monoclinic Al$_3$NiSc (P2$_1$/m, monoclinic); DFT (r2SCAN); spectral width of the indefinite-permittivity range: 0.00 eV; average imaginary part of the interband relative permittivity (800–2500 nm): 29